DFT results

| Compound | Symmetry | Method | Volume per atom [Å³ per atom] |
|---|---|---|---|
| TlSrIn2Br5 (thallium strontium indium bromide) | Cmc21 | r²SCAN+rVV10 | 37.3 |